Q: What does optB86b-vdW give for L12 Ni3In ([001], [110] shear strain component = +4.5%)?
A: The average DOS within approximately ±0.2 eV of the Fermi level is 1.045 states/eV per atom, the mean carrier speed at the Fermi energy is 2.294 10⁵ m/s, the DOS spin polarization near EF is -47.35 %, the maximum local spin moment is 0.249 μB, the E_strain is 7.873 meV per atom and the shear stress is 4.394 GPa.

Q: What does DFT-HSE06 give for the (11-20) IrAg2CuAl4 surface in P3m1 (t_film = 10.5 Å) (remark: doubtful: the cells may differ in a second way, such as a distortion that only some of them made, so their differences needn't come from the stated change)?
A: The average DOS within approximately ±0.2 eV of the Fermi level is 0.282 states/eV per atom.